Simulation summary

formula, space group, case, functional, remark, result
Ca6Au5Ga, Immm, -, r2SCAN, -, dNN(Ca–Au) 3.09 Å; dNN(Ca–Ga) 3.13 Å
Cr₅LiSe₈, Cm, -, r2SCAN, -, electron effective mass 1.80 m₀
PbCo2(HPO3)3, R3m, -, r²SCAN+U, -, modulus of rigidity 33 GPa; E 88 GPa
Al₁₂Rh₄Eu₃, P6₃/mmc, -, r2SCAN, -, g(EF) 0.52 per eV per atom
GaAuZr₄N₂, P-6m2, -, LDA, -, V/N 15.6 A^3/atom
O₆₀Al₄₀ glass, -, "point defect Cd_Al, site average", HSE06, this method failed its lab check; a learned potential made the glass, (0/1-) charge transition level above the VBM 1.18 eV; (0/1-) charge transition level below the CBM 4.29 eV
Zn₂Pt₂NiCoTi₂, P-4m2, -, r2SCAN, -, PDOS(EF) of titanium 3d orbitals per eV per atom of Ti 0.77; PDOS(EF) of cobalt 3d orbitals per eV per atom of Co 0.22; PDOS(EF) of nickel 3d orbitals per eV per atom of Ni 0.77; PDOS(EF) of platinum 5d orbitals per eV per atom of Pt 0.24; PDOS(EF) of zinc 3d orbitals per eV per atom of Zn 0.008
In₂NiIrMg₄, P-6m2, -, r2SCAN, -, V/N 18.9 A^3/atom